First-principles data

Sr2Rh3PdAs4 in P-4m2 by r²SCAN => energy above hull 47 meV/atom, cohesive energy 4.39 eV/atom, states at Fermi level 0.57 per eV per atom, unenhanced Sommerfeld coefficient 13.5 mJ/(mol K²), density 7.74 g/cm³